Calculated properties

With DFT (r2SCAN), we obtain for tetragonal La$_{2}$InGa$_{4}$Al$_{3}$ (space group P$\bar{4}$m2) a CIELAB lightness L* of 83, a CIE a* of 1, a CIELAB b* of -1 and a C* of 1.